## Y4Fe4B3C (No. 107)
PET-OMat-S (machine-learned potential) results
remark: doubtful: it relaxed to a cell whose proportions differ from the given one's by over 8%
volume of the unit cell (24 atoms): 380.1 Å³

## Ca-Pd-Ga compound Ca2Pd5Ga5 (No. 47)
r²SCAN results
cell volume V: 213.0 Å³
number of atoms in the cell: 12

## Cs2AlH4F (No. 123)
r²SCAN results
unit cell volume: 161.2 Å³
number of formula units Z: 1

## B2 NbRu
rSCAN results
conventional cell volume (Z = 1): 31.81 Å³